Calculated properties

We ran DFT-LDA on Ge5MoRh4 (P4/mmm) and found that its volume of the conventional unit cell (Z = 1) is 139.6 Å³.
We ran r2SCAN+D4 on RbCaF3 (Pm-3m) and found that its volume of the conventional unit cell is 87.65 Å³, its number of formula units Z is 1 and its volume per atom is 17.53 Å³.
When TiLi2Al (Fm-3m) is calculated with optB88-vdW, the volume of the conventional unit cell (16 atoms) is 236.0 Å³.
When C4H6N4O4 (R-3) is calculated with PBEsol+D3, the volume of the conventional unit cell (hexagonal axes) is 2729 Å³ and the number of atoms in the cell is 324.